Simulation summary

Compound	Symmetry	System	Functional	Hydrogen adsorption energy E_ads at the HSE06-D4 level [eV]	Energy of adsorption of CO from the D4-corrected HSE06 hybrid functional [eV]	HSE06+D4 adsorption energy difference ΔE_H* − ΔE_CO* [eV]
In1 Ni4 Sc1	F-43m	(100) face	the study of adsorption in HSE06+D4 (starting from r²SCAN's structures)	-0.80	-2.15	1.35